Calculated properties

Task: estimate the VASP (PBEsol) result for Si with 5% Ge, doped with 10^18.5 cm⁻³ Ga, grown at 700 °C (remark: an upper limit).
Answer: decimal logarithm of the compensation charge density in cm⁻³ 12